[r2SCAN meta-GGA] Mg4NiAg3 (space group No. 123): CIE L* = 86, CIELAB a* = 0.00, CIE 1976 b* coordinate = -7, metric chroma C*_ab = 7
[DFT (PBEsol)] YNbN2 (space group No. 62), (100)-oriented surface, 14.0 Å thick: work function φ = 3.84 eV
[HSE06 hybrid DFT] non-crystalline Si2N2O, substitutional fluorine impurity at the oxygen site, arithmetic mean over sites (remark: this method failed its lab check in oxides; a learned potential made the glass; the carrier often lies away from the defect): charge-state transition level (1-/0) referenced to the VBM = 2.64 eV, charge-state transition level (1-/0) under the CBM = 2.04 eV, charge-state transition level (1-/1+) referenced to the VBM = 2.84 eV, charge-state transition level (1-/1+) under the CBM = 1.84 eV
[r2SCAN shifted to the HSE06 gap + spin-orbit coupling] RbNa2Au3As2 (space group R-3m): refractive index in the long-wavelength limit = 4.14, electronic part of the relative permittivity (ε_el) = 17.1, refractive index n (λ = 589 nm) = 3.19, birefringence in the long-wavelength limit = 1.406, birefringence at 589 nm = 1.331, optical absorption edge at 1 μm⁻¹ (direct transitions only) = 0.36 eV